At the HSE12 level, MoAl [Fd-3m] shows a unit cell volume (16 atoms) of 234.5 Å³ and a volume per atom of 14.66 Å³.
At the PET-MAD-S 1.6+D3(BJ) (machine-learned potential) level, TaNb2Se6H3 [Cm] shows a unit cell volume (Z = 2) of 401.1 Å³ and a volume per atom of 16.71 Å³.